compound & symmetry & case & functional & remark & result \\
\hline
Pb2MnSnBr8 & P2/m & - & r²SCAN+U+rVV10 & - & average Bader volume per Pb atom 25.2 Å^3; average Bader volume per Mn atom 12.5 Å^3; average Bader volume per Sn atom 23.9 Å^3; average Bader volume per Br atom 38.2 Å^3 \\
SbO2F & Cc & electrons & HSE06 + SOC & - & Seebeck coefficient at room temperature and a carrier concentration of 1e+18 cm⁻³ -394 uV/K; Seebeck coefficient at room temperature and a carrier concentration of 1e+19 cm⁻³ -204 uV/K; Seebeck coefficient at room temperature and a carrier concentration of 1e+20 cm⁻³ -65 uV/K \\
Ca$_{4}$Zr$_{3}$O$_{10}$ & #139 & - & HSE06 hybrid DFT & - & computed E$_{g}$ (direct) 5.174 eV \\
InAl$_{2}$NAs$_{2}$ & #119 & - & SevenNet-0 (machine-learned potential) & - & single-crystal elastic constant C44 7.49 GPa; Voigt-Reuss-Hill Poisson ratio ν$_{VRH}$ 0.420; Vickers hardness (empirical model) 2.107 GPa; longitudinal sound velocity v$_{l}$ (polycrystalline) 4.612 km/s; transverse acoustic velocity v$_{T}$ in polycrystalline form 1.715 km/s; θ$_{D}$^el 215.7 K \\
Sc3VFe5 & C2/c & double counting: fixed, bands: pbesol, kelvin: 600 & PBEsol+DMFT at 600 K with a fixed double counting & - & DMFT magnetic-ion character of the band-edge states (lesser of the two edge values, 0 if there is no gap or a broad band defines it) 0.00 % \\
Ag$_{2}$CdSiTeSe$_{3}$ & #8 & - & HSE06 + SOC & - & S (undoped, τ ∝ 1/DOS, 900 K) -639 uV/K \\
EuMn$_{2}$P$_{2}$ & #164 & - & PET-OMat-S (machine-learned potential) & - & lowest optical phonon frequency at Γ (imaginary shown as negative) 128.2 cm⁻¹ \\
CsPrZnTe$_{3}$ & #63 & - & r²SCAN+rVV10 & - & average Bader volume per Cs atom 39.6 Å^3; average Bader volume per Pr atom 21.7 Å^3; average Bader volume per Zn atom 17.1 Å^3; average Bader volume per Te atom 48.9 Å^3 \\
Li$_{2}$GeO$_{3}$ & #36 & vacancy on the Li sublattice (V$_{Li}$), in the growth that favours it most & r²SCAN with HSE06 band edges & further charges may be stable & E$_{f}$(q = +1, E$_{F}$ = E$_{VBM}$) 2.20 eV; E$_{f}$(q = 0, E$_{F}$ = E$_{VBM}$) 2.13 eV; E$_{f}$(q = -1, E$_{F}$ = E$_{VBM}$) 4.29 eV \\
ZrTiNb$_{3}$ & #63 & - & r2SCAN meta-GGA & - & electronic DOS at the Fermi energy 1.61 per eV per atom \\
Fm-3m Cu(100) on Pmc21 ScAlN2(010) [wurtzite (10-10)] & - & - & r²SCAN+rVV10 with HSE06 band edges & this method failed a lab check: a barrier's change between two metals on one substrate & electron Schottky barrier 2.23 eV; hole Schottky barrier 1.98 eV \\
SnS$_{2}$ & #227 & +3.6% shear strain between [001] and [110] & DFT (PBEsol) & - & lowest optical phonon frequency at Γ (imaginary shown as negative) 55.33 cm⁻¹ \\
HfAuGa & P-6m2 & (10-10) surface, ending in half a plane of Au over Ga and, on the other side, ending in half a plane of Au over Hf & r2SCAN meta-GGA & - & mean surface excess energy per unit area 1.88 J m⁻²; azimuthally averaged mean surface stress (tensile > 0) 2.8 N/m \\
Hf$_{3}$ZnN & #63 & - & r2SCAN meta-GGA & - & reflectance at 450 nm 44 %; reflectance at 550 nm 49 %; reflectance at 633 nm 49 %; reflectance at 650 nm 49 % \\
C$_{2}$H$_{2}$Cs$_{2}$N$_{10}$ & #19 & - & r²SCAN + SOC & - & valence-band spin splitting 1 meV; spin splitting of the conduction band 0.00 meV \\
Au$_{8}$Ga$_{2}$Ge & #12 & - & r2SCAN meta-GGA & - & atomic volume 18.1 Å³/atom \\
TiNb4V & P-1 & - & r2SCAN meta-GGA & - & Ti-site V$_{zz}$ -0.80 ×10²¹ V/m²; asymmetry parameter of the electric field gradient at Ti 0.59; magnitude of C$_{Q}$(Ti) 4.80 MHz; highest zero-field quadrupole resonance frequency of the Ti nuclei 0.990 MHz; V-site V$_{zz}$ -0.65 ×10²¹ V/m²; asymmetry parameter of the electric field gradient at V 0.25 \\
wurtzite GaN & - & N antisite on the Ga site (N$_{Ga}$) & r²SCAN with HSE06 band edges & - & number of unpaired spins in charge state +2 0.00; number of unpaired spins in charge state +1 1; number of unpaired spins in charge state 0 0.00 \\
Mo$_{5}$Cr$_{3}$ & #65 & - & r2SCAN meta-GGA & - & abs. cross section per particle volume (small sphere in water, 400–700 nm) 8.1 μm²/μm³; abs. cross section per particle volume (small sphere in water, 700–1350 nm) 3.2 μm²/μm³ \\
NbMo$_{5}$W$_{3}$ & #44 & - & r2SCAN meta-GGA & - & atomic volume 16.0 Å³/atom \\
CaO3 & Aea2 & P on O's site & r²SCAN, against HSE06's band edges & - & acceptor energy level E$_{A}$ measured from the top of the valence band 1.63 eV; min(E$_{T}$ − E$_{V}$, E$_{C}$ − E$_{T}$) for the deepest defect level 1.63 eV \\
Mg$_{3}$Zn$_{3}$S$_{2}$Te$_{4}$ & #156 & on the lattice of Cd3Zn3S2Te4 & DFT (PBEsol) & - & lowest optical phonon frequency at Γ (imaginary shown as negative) 23.71 cm⁻¹ \\
Bi$_{3}$Te$_{4}$ (01$\bar{1}$2) surface & #166 & Te-terminated, with Te and Bi beneath & r²SCAN+rVV10 & - & surface energy 0.41 J m⁻² \\
ZrPd12Al3 & P4/mmm & - & r2SCAN meta-GGA & - & L* 84; a* value -3; colour coordinate b* 3; metric chroma C*$_{ab}$ 5 \\